Calculated properties

Cu2SiTe3 (Cc), temperature: 600, carriers: electrons, doping: 19 by AMSET, without screening, in r2SCAN with spin-orbit coupling → AMSET thermopower at n = 10¹⁹ cm⁻³ and T = 600 K -348 μV K⁻¹